Pd4Pt7Cu (P-3m1) | r2SCAN | spin polarisation at Fermi level -22 %